| formula | symmetry | case | method | result |
|---|---|---|---|---|
| tetragonal Pd2PtHf | P4/mmm, No. 123 | - | DFT (PBEsol) | lowest optical phonon frequency at Γ (imaginary shown as negative) 109.3 1/cm; phonon-limited basal-plane resistivity at 300 K 10.46 μΩ-cm; phonon-limited electrical resistivity ρ_c at 300 K 10.34 μΩ-cm; electron-phonon coupling parameter 0.051; electron MFP at 300 K 72.15 nm |
| monoclinic CuZnBa4O6 | C2/m, No. 12 | - | r2SCAN meta-GGA | lowest optical phonon frequency at Γ (imaginary shown as negative) 57.85 1/cm |
| rock-salt SnSe | Fm-3m | -4.5% uniaxial strain along [111] | PET-OMat-S (machine-learned potential) | lowest optical phonon frequency at Γ (imaginary shown as negative) -41.40 1/cm |
| rhombohedral AlGa4PSb4 | R3m, No. 160 | - | DFT (PBEsol) | lowest optical phonon frequency at Γ (imaginary shown as negative) 33.99 1/cm |
| monoclinic RuLu2LiO6 | P21/c, No. 14 | - | SevenNet-l3i5 (machine-learned potential) | lowest optical phonon frequency at Γ (imaginary shown as negative) 62.14 1/cm |
| trigonal In2Au2Sb | P-3m1, No. 164 | -1.5% uniaxial strain along [11-20] | HSE06 hybrid DFT | lowest optical phonon frequency at Γ (imaginary shown as negative) 48.38 1/cm |
| tetragonal Ag2Au2Ca | I4/mmm, No. 139 | - | PET-OMat-S (machine-learned potential) | lowest optical phonon frequency at Γ (imaginary shown as negative) 58.94 1/cm |
| K2NiF4-type Ca2SiO4 | I4/mmm | - | WC | lowest optical phonon frequency at Γ (imaginary shown as negative) 204.4 1/cm |
| delafossite CuYO2 | R-3m, No. 166 | +2% uniaxial strain along [11-20], other dimensions held | r²SCAN+D3(BJ) | lowest optical phonon frequency at Γ (imaginary shown as negative) 125.7 1/cm; average high-frequency dielectric constant 4.617; polarization-averaged long-wavelength refractive index 2.149 |
| cubic CuPd2Mg | Fm-3m, No. 225 | - | DFT (PBEsol) | lowest optical phonon frequency at Γ (imaginary shown as negative) 146.1 1/cm; electron-phonon coupling parameter 0.096; electron MFP at 300 K 46.24 nm |
| CuSbTe | C2/c | - | PET-OMat-S (machine-learned potential) | lowest optical phonon frequency at Γ (imaginary shown as negative) 32.19 1/cm |
| HfTaW4 | Cmmm | - | PET-OMAD-S (machine-learned potential) | lowest optical phonon frequency at Γ (imaginary shown as negative) 129.8 1/cm |